Computed values

Zn$_{10}$TiZr [No. 12] | WC (remark: doubtful: it includes the strain energy of another functional's geometry) | energy of mixing from ZrZn5 and TiZn5 in the Cmmm structure: 6.022 meV/atom